| Formula | Space group | Functional | Result |
|---|---|---|---|
| Y2CdO2Cl4 | P21/m | r2SCAN meta-GGA | conventional cell volume (Z = 2) 400.3 Å³ |
| Ag2GeS3TeZn | Cm | r2SCAN meta-GGA | conventional cell volume (16 atoms) 373.8 Å³; volume per atom 23.36 Å³ |
| Ni2CuTe4 | Fd-3m | DFT (PBEsol) | unit cell volume (Z = 8) 1236 Å³; volume per atom 22.08 Å³ |
| Sr2Al2Si2P3N3 | P1 | DFT (PBEsol) | volume of the conventional unit cell (12 atoms) 201.0 Å³ |
| BeS3TeZn3 | R3m | SevenNet-l3i5 (machine-learned potential) | cell volume V (hexagonal axes) 505.1 Å³; number of atoms in the cell 24; volume per atom 21.05 Å³ |
| GePtRuSi | P2_1 | PET-OMat-S (machine-learned potential) | volume of the conventional unit cell (8 atoms) 115.1 Å³ |
| AuIn2IrLi4 | P-6m2 | PET-MAD-S 1.6 (machine-learned potential) | conventional cell volume (Z = 1) 143.7 Å³ |
| Co3NiSi4 | R3 | MACE-MPA-0 (machine-learned potential) | unit cell volume (hexagonal axes) 259.5 Å³; number of atoms in the cell 24 |
| Hf2MgO5 | Cmcm | DFT (PBEsol) | unit-cell volume (Z = 4) 418.1 Å³ |
| Ba2GaTaO6 | P4/mmm | PET-OMAD-S (machine-learned potential) | cell volume V (10 atoms) 131.6 Å³; volume per atom 13.16 Å³ |
| CGa2NV6 | C2/m | r2SCAN meta-GGA | cell volume V 237.9 Å³; number of formula units Z 2 |
| O12ReW3 | P4/mmm | SevenNet-l3i5 (machine-learned potential) | volume of the conventional unit cell 227.5 Å³; number of atoms in the cell 16 |
| GaIn4N6Sc | C2/m | PET-OMAD-S (machine-learned potential) | cell volume V (Z = 2) 284.4 Å³; volume per atom 11.85 Å³ |
| Al2Zr | P6/mmm | HSE12s | unit cell volume (Z = 1) 53.60 Å³ |
| CsFeS2 | I-4m2 | DFT (PBE) | cell volume 206.5 Å³; number of formula units Z 2; volume per atom 25.81 Å³ |
| Au2NiSn | F-43m | DFT (PBEsol) | volume of the conventional unit cell (Z = 4) 265.7 Å³ |
| Ge2IrNi3Si2 | Pm | DFT (PBEsol) | unit cell volume 105.0 Å³; number of formula units Z 1 |
| AsPb2S6Sc | Fm-3m | PET-OMAD-S (machine-learned potential) | unit cell volume 878.6 Å³; number of formula units Z 4; volume per atom 21.97 Å³ |
| F3HgOTl | P4/nmm | DFT (PBE) | volume of the unit cell 175.4 Å³; number of atoms in the cell 12 |
| C4Cr4PSiTa2 | Pmma | r2SCAN meta-GGA | cell volume V (Z = 2) 270.0 Å³ |
| spinel Mn2O4Zn | - | HSE06 hybrid DFT | conventional cell volume 302.7 Å³; number of formula units Z 4 |
| Al | Im-3m | DFT (PBE) | conventional cell volume (2 atoms) 33.76 Å³ |
| Al3BC | Pnma | r2SCAN meta-GGA | unit cell volume 241.2 Å³; number of formula units Z 4 |
| La3Sn | P6_3/mmc | r2SCAN meta-GGA | unit cell volume (Z = 2) 258.3 Å³; volume per atom 32.29 Å³ |
| Rb | Im-3m | BEEF-vdW | conventional cell volume (2 atoms) 187.7 Å³ |
| SrScAg2 | P4/mmm | PET-OMAD-S (machine-learned potential) | unit cell volume (Z = 1) 93.24 Å³ |
| SSe3Sn2 | P3m1 | PBE+D3(BJ) | conventional cell volume 297.5 Å³; number of formula units Z 2 |
| Ba2ScTaS6 | R-3 | PET-OMat-S (machine-learned potential) | unit cell volume (hexagonal axes, Z = 3) 729.9 Å³ |
| Co2LiSn | Fm-3m | r2SCAN+rVV10 | volume of the unit cell (16 atoms) 200.9 Å³; volume per atom 12.56 Å³ |
| C17H16ClN2O2P | P-1 | r2SCAN+rVV10 | cell volume (78 atoms) 792.5 Å³ |
| SrReN3 | R3c | r2SCAN meta-GGA | conventional cell volume (hexagonal axes, 30 atoms) 388.5 Å³ |
| Pd | Fm-3m | DFT (PBE) | unit cell volume (4 atoms) 61.39 Å³ |